Computed values

Ti4Mo2Si5 (space group Ibam)
functional: r2SCAN
perceptual lightness L*: 76
CIELAB a* (+ red, − green): -1
CIE b*: 1
chroma (C*_ab): 1

BaMg11Zn (space group C2/m)
functional: r2SCAN
perceptual lightness L*: 92
CIELAB a* (+ red, − green): 0.00
CIE b*: 0.00
chroma (C*_ab): 0.00

PdRh₂Fe₃ (space group P4/mmm)
functional: r2SCAN
perceptual lightness L*: 79
CIELAB a* (+ red, − green): 1
CIE b*: -2
chroma (C*_ab): 2